Formula & Space group & Method & Remark & Energy of mixing from KHg2AlS4 and KZn2AlS4 in the I222 structure [meV/atom] \\
\hline
KZnHgAlS$_{4}$ & C2, no. 5 & r2SCAN+D3(BJ)+SOC & doubtful: the cell and its end members may not have kept one structure & 7.181 \\